Simulation summary

When monoclinic VReOF$_5$·4H$_2$O (P2$_1$) is calculated with r2SCAN+U+rVV10, the shear modulus is 28 GPa and the elastic modulus is 66 GPa.
We ran r2SCAN on tetragonal Ni$_3$La$_2$As$_4$ (P$\bar{4}$m2) and found that its shear modulus is 55 GPa.
We ran r2SCAN+rVV10 on In2GeSe4 (C2/m) and found that its shear modulus is 24.5 GPa, its elastic modulus is 63.6 GPa, its Poisson coefficient is 0.30, its mass per unit volume is 5.89 g cm⁻³, its bulk modulus under hydrostatic loading is 51.4 GPa and its universal elastic anisotropy (A$_U$) is 0.71.
We ran r2SCAN+U on NiPO4 (Pnma) and found that its shear modulus is 59.3 GPa, its elastic modulus is 137 GPa, its Poisson coefficient is 0.16, its mass per unit volume is 4.05 g cm⁻³, its bulk modulus under hydrostatic loading is 66.6 GPa and its universal elastic anisotropy (A$_U$) is 0.15.
We ran r2SCAN+rVV10 on tetragonal BeLi$_2$SiO$_4$ (I$\bar{4}$) and found that its shear modulus is 76 GPa and its elastic modulus is 188 GPa.
When monoclinic GaZnAgSe$_3$ (Cm) is calculated with r2SCAN, the shear modulus is 22 GPa and the elastic modulus is 58 GPa.
We ran r2SCAN on rhombohedral CoMn$_3$Mo$_2$ (R$\bar{3}$m) and found that its shear modulus is 120 GPa, its elastic modulus is 292 GPa, its Poisson coefficient is 0.21, its mass per unit volume is 8.92 g cm⁻³, its bulk modulus under hydrostatic loading is 165 GPa and its universal elastic anisotropy (A$_U$) is 0.10.
When monoclinic CaSb$_2$F$_8$ (C2/m) is calculated with r2SCAN+rVV10, the shear modulus is 14 GPa and the elastic modulus is 36 GPa.
We ran r2SCAN on tetragonal NiBa$_4$O$_5$ (P4/nmm) and found that its shear modulus is 39 GPa and its elastic modulus is 102 GPa.
When orthorhombic AlAuY$_2$ (Amm2) is calculated with r2SCAN, the shear modulus is 34.6 GPa, the elastic modulus is 90.0 GPa, the Poisson coefficient is 0.30, the mass per unit volume is 6.85 g cm⁻³, the bulk modulus under hydrostatic loading is 74.3 GPa and the universal elastic anisotropy (A$_U$) is 1.6.
We ran r2SCAN on monoclinic Fe$_2$Zr$_2$Si$_2$C (C2/m) and found that its shear modulus is 101 GPa, its elastic modulus is 252 GPa, its Poisson coefficient is 0.25, its mass per unit volume is 6.14 g cm⁻³, its bulk modulus under hydrostatic loading is 167 GPa and its universal elastic anisotropy (A$_U$) is 0.60.
We ran r2SCAN on tetragonal Pd$_4$Mg$_3$Si (I4/mmm) and found that its shear modulus is 33.2 GPa, its elastic modulus is 91.1 GPa, its Poisson coefficient is 0.37, its mass per unit volume is 7.26 g cm⁻³, its bulk modulus under hydrostatic loading is 118 GPa and its universal elastic anisotropy (A$_U$) is 4.2.
We ran r2SCAN+U on monoclinic CrBF$_5$ (C2/c) and found that its shear modulus is 7 GPa and its elastic modulus is 17 GPa.
When LaOs2Al2B (P4/mmm) is calculated with r2SCAN, the shear modulus is 108 GPa, the elastic modulus is 264 GPa, the Poisson coefficient is 0.22, the mass per unit volume is 9.58 g cm⁻³, the bulk modulus under hydrostatic loading is 151 GPa and the universal elastic anisotropy (A$_U$) is 0.32.
When Bi6IrO12 (R-3) is calculated with r2SCAN, the shear modulus is 26.4 GPa, the elastic modulus is 71.0 GPa, the Poisson coefficient is 0.35, the mass per unit volume is 9.44 g cm⁻³, the bulk modulus under hydrostatic loading is 74.5 GPa and the universal elastic anisotropy (A$_U$) is 3.5.
We ran r2SCAN on trigonal ordered Ge$_{0.25}$Si$_{0.75}$O$_2$ (P3$_2$21) and found that its shear modulus is 39 GPa and its elastic modulus is 89.9 GPa.
When MgAl10O16 (R3m) is calculated with r2SCAN, the shear modulus is 113 GPa and the elastic modulus is 287 GPa.
We ran r2SCAN+rVV10 on MnTiS4 (P2/m) and found that its shear modulus is 27.1 GPa, its elastic modulus is 66.0 GPa, its Poisson coefficient is 0.22, its mass per unit volume is 3.42 g cm⁻³, its bulk modulus under hydrostatic loading is 30.4 GPa and its universal elastic anisotropy (A$_U$) is 4.4.
When tetragonal Pd$_9$Y$_2$Te (P4/mmm) is calculated with r2SCAN, the shear modulus is 51.2 GPa, the elastic modulus is 137 GPa, the Poisson coefficient is 0.34, the mass per unit volume is 10.3 g cm⁻³, the bulk modulus under hydrostatic loading is 140 GPa and the universal elastic anisotropy (A$_U$) is 0.29.
When monoclinic La$_4$GeAsTe$_2$ (P2/m) is calculated with r2SCAN+rVV10, the shear modulus is 36.0 GPa, the elastic modulus is 90.5 GPa, the Poisson coefficient is 0.26, the mass per unit volume is 6.22 g cm⁻³, the bulk modulus under hydrostatic loading is 62.3 GPa and the universal elastic anisotropy (A$_U$) is 1.4.
We ran r2SCAN on Sr3Mg2Ag4 (C2/m) and found that its shear modulus is 14.7 GPa, its elastic modulus is 38.7 GPa, its Poisson coefficient is 0.32, its mass per unit volume is 4.93 g cm⁻³, its bulk modulus under hydrostatic loading is 35.4 GPa and its universal elastic anisotropy (A$_U$) is 0.75.
We ran r2SCAN on cubic Sn$_2$CoLa$_6$ (Fm$\bar{3}$m) and found that its shear modulus is 23.4 GPa, its elastic modulus is 58.9 GPa, its Poisson coefficient is 0.26, its mass per unit volume is 6.73 g cm⁻³, its bulk modulus under hydrostatic loading is 40.5 GPa and its universal elastic anisotropy (A$_U$) is 0.73.
We ran r2SCAN+rVV10 on orthorhombic Ce$_2$Rb$_2$S$_5$ (Cmce) and found that its shear modulus is 20.6 GPa, its elastic modulus is 53.7 GPa, its Poisson coefficient is 0.30, its mass per unit volume is 4.29 g cm⁻³, its bulk modulus under hydrostatic loading is 44.8 GPa and its universal elastic anisotropy (A$_U$) is 1.3.
When tetragonal Ni$_5$GeSi (P4/mmm) is calculated with r2SCAN, the shear modulus is 94 GPa and the elastic modulus is 244 GPa.
We ran r2SCAN on Na2BeSiO4 (P21/c) and found that its shear modulus is 56.1 GPa, its elastic modulus is 140 GPa, its Poisson coefficient is 0.25, its mass per unit volume is 2.85 g cm⁻³, its bulk modulus under hydrostatic loading is 92.6 GPa and its universal elastic anisotropy (A$_U$) is 0.27.
When rock salt CrSe is calculated with r2SCAN, the shear modulus is 44 GPa and the elastic modulus is 112 GPa.
We ran r2SCAN on Rh4Zn3Si (I4/mmm) and found that its shear modulus is 95.5 GPa, its elastic modulus is 249 GPa, its Poisson coefficient is 0.30, its mass per unit volume is 10.1 g cm⁻³, its bulk modulus under hydrostatic loading is 213 GPa and its universal elastic anisotropy (A$_U$) is 0.09.
When cubic Ta$_3$TiN$_4$ (Pm$\bar{3}$m) is calculated with r2SCAN, the shear modulus is 153 GPa and the elastic modulus is 399 GPa.
When monoclinic MoLaN$_3$ (C2/c) is calculated with r2SCAN, the shear modulus is 38 GPa and the elastic modulus is 100 GPa.
When tetragonal PtPdNiCo (I$\bar{4}$m2) is calculated with r2SCAN, the shear modulus is 83.5 GPa, the elastic modulus is 221 GPa, the Poisson coefficient is 0.32, the mass per unit volume is 13.2 g cm⁻³, the bulk modulus under hydrostatic loading is 206 GPa and the universal elastic anisotropy (A$_U$) is 0.97.
We ran PBEsol on orthorhombic Be$_2$Rh$_3$Er (Imma) and found that its shear modulus is 66 GPa and its elastic modulus is 175 GPa.
When trigonal Bi$_3$Al$_2$Ti$_9$Cs (P$\bar{3}$m1) is calculated with r2SCAN+rVV10, the shear modulus is 21 GPa and the elastic modulus is 56 GPa.